Computed values

Compound, Space group, System, Theory, Resistivity change with the assumed scattering rate scaled by 0.1 [%], Thermoelectric power factor S²σ of the paramagnetic phase at 600 K from DMFT [μW/(cm K²)], κe(600 K) from paramagnetic DMFT [W m⁻¹ K⁻¹]
Mn4Co3Ni3Si2, P-6m2, "double counting: fixed, bands: r2scan, kelvin: 600", r2SCAN+DMFT at 600 K with a fixed double counting, 4, 0.2, 11.9
Co₁₂Ti₂P₇, P-6, -, r2SCAN+DMFT at 600 K with a fixed double counting, 24, 0.0, 5.1